Simulation summary

formula; method; remark; Schottky barrier height for electrons [eV]; Schottky barrier height for holes [eV]; measured
Fm-3m palladium(100)/P6_3mc gallium nitride (10-10) interface; r²SCAN+rVV10 with HSE06 band edges; this method failed a lab check: a barrier's change between two metals on one substrate; 1.72; 1.48; Pd on GaN: Schottky barrier for electrons 0.91 eV (chemically cleaned, air-exposed surface, I-V), Schottky barrier for holes 1.5 eV (p-type, chemically cleaned, air-exposed, SXPS)